Simulation summary

RbDyO₂ (rubidium dysprosium oxide) [R3̄m, No. 166] by DFT (PBE) => volume of the conventional unit cell (hexagonal axes) 210.0 Å³, number of formula units Z 3
Ir₃GaB (iridium gallium boride) [R3̄m, No. 166] by DFT (r2SCAN) => volume of the conventional unit cell (hexagonal axes, Z = 6) 411.6 Å³
PbFCl-type strontium fluoride iodide by HSEsol => volume of the conventional unit cell 158.2 Å³, number of formula units Z 2, volume per atom 26.36 Å³
scheelite-type barium molybdate(VI) [I4₁/a, No. 88] by vdW-DF => volume of the conventional unit cell 432.7 Å³, number of atoms in the cell 24, volume per atom 18.03 Å³
intermetallic Ta₂NbAl₂ [P4/mbm, No. 127] by DFT (PBEsol) => volume of the conventional unit cell (10 atoms) 166.6 Å³
Ba₂BiTaO₆ (barium bismuth tantalum oxide) [I4/m, No. 87] by DFT (PBEsol) => volume of the conventional unit cell (20 atoms) 313.5 Å³
Cs₂WOBr₃Cl₂ [Fmm2, No. 42] by DFT (PBEsol) => volume of the conventional unit cell (Z = 4) 1111 Å³, volume per atom 30.85 Å³
La₅Cu₃GaSi₄BrF [R3m, No. 160] by r2SCAN+rVV10 => volume of the conventional unit cell (hexagonal axes) 1002 Å³, number of formula units Z 3, volume per atom 22.27 Å³
Th8Al4H11 [P-42m] by DFT (r2SCAN) => volume of the conventional unit cell (69 atoms) 1127 Å³, volume per atom 16.34 Å³
Li₂Fe₃PtO₈ (lithium iron platinum oxide) [R3̄m, No. 166] by r2SCAN+U => volume of the conventional unit cell (hexagonal axes) 449.4 Å³, number of formula units Z 3
NbW [I41/amd] by DFT (r2SCAN) => volume of the conventional unit cell (8 atoms) 134.0 Å³, volume per atom 16.75 Å³
SnP2 [Pa-3] by PBE+D3(BJ) => volume of the conventional unit cell 254.5 Å³, number of formula units Z 4
HfGeSi₄N₈ [I4̄, No. 82] by GFN1-xTB (tight binding) => volume of the conventional unit cell 316.6 Å³, number of atoms in the cell 28
intermetallic Au₂HfAl [Fm3̄m, No. 225] by PBE+D3 => volume of the conventional unit cell 281.0 Å³, number of formula units Z 4, volume per atom 17.56 Å³
intermetallic Mg₈Ga [I4/mmm, No. 139] by DFT (r2SCAN) => volume of the conventional unit cell 385.0 Å³, number of atoms in the cell 18, volume per atom 21.39 Å³
PmZnSbO [P4/nmm, No. 129] by DFT (r2SCAN) => volume of the conventional unit cell (8 atoms) 164.0 Å³, volume per atom 20.50 Å³